Simulation summary

## rhombohedral AlGaO3 [R-3]
DFT-PBEsol results
volume of the unit cell (hexagonal axes): 549.4 Å³
number of atoms in the cell: 60

## tetragonal HgMgTe2 [I-42d]
DFT-r2SCAN results
volume of the unit cell: 553.3 Å³
number of atoms in the cell: 16